Calculated properties

FeVMg6O8 [P4/mmm], neutral O vacancy (next to 1 Fe, 4 Mg and 1 V), 32-atom cell by DFT-r2SCAN (remark: doubtful: the run may have ended in a false, metastable or unconverged electronic or spin state) => DOS near EF (about ±0.4 eV) 0.233 states/eV per atom, degree of spin polarisation around EF -11.02 %, net μ_spin per cell 13.37 Bohr magnetons, maximum site-projected spin moment 3.520 Bohr magnetons
Ga6PtMg2 [C2/m] by DFT-r2SCAN => average volume per atom 17.5 A^3/atom
Ir2TiO7 [P2_1] by r²SCAN+rVV10 => average volume per atom 11.0 A^3/atom
NaAg2AlF6 [Fm-3m], at 1.5 GPa by DFT-HSE06 => calculated Eg (direct) 4.791 eV, orientationally averaged effective hole mass (harmonic average) 3.432 m_0
NaCaAlF6·H2O [P2_1/c] by DFT-HSE06 => calculated min. direct gap 9.09 eV, calculated energy gap including spin-orbit interaction 9.09 eV
Co3Zr4 [C2/m] by DFT-r2SCAN => average Bader charge of Zr 1.19 e, average Bader charge of Co -1.59 e
Ta2ZrSe6 [C2/m] by DFT-HSE06 => calculated Eg 0.00 eV
PdCaP2O7 [Imma], Co dopant on a Pd site, in the growth that favours it most by r²SCAN with HSE06 band edges (remark: further charges may be stable) => formation energy ΔEf with the Fermi level at the center of the bandgap 0.33 eV